Crystal, Space group, Case, Theory, Remark, Result
orthorhombic Ca1 Pd1 Sr2, Pnma, -, r2SCAN, -, Sr 4d PDOS at E_F (states/eV/Sr atom) 0.61; Ca 3d PDOS at E_F (states/eV/Ca atom) 0.41; Pd 4d PDOS at E_F (states/eV/Pd atom) 0.074
ScInHfO5, Pnma, (011) surface, r2SCAN, -, specific surface energy 0.64 J/m2
orthorhombic YF₃(010) grown on fcc Cu(110), -, -, r2SCAN+rVV10, this method missed its lab check, out-of-plane static dielectric constant of the film material (bulk value) 8.93; bulk electronic dielectric constant of the film material normal to the interface 2.59
monoclinic Al2 Ga1 N3, Cc, "antisite N on the Al sublattice (N_Al), 4a (0.5, 0.08, 0.5)", r2SCAN with HSE06 band edges, further charges may be stable, number of unpaired electrons per defect of charge +2 0.00; number of unpaired electrons per defect of charge +1 1; number of unpaired electrons per defect of charge -1 1; number of unpaired electrons per defect of charge -2 0.00